According to HSE06+D3, InLiTe2 (I-42d) has a total spin moment of 0.00 μB/formula unit.

At the r2SCAN+U+rVV10 level, Cl5CuFeK (C2/c) shows a net magnetic moment of 5.00 μB per formula unit.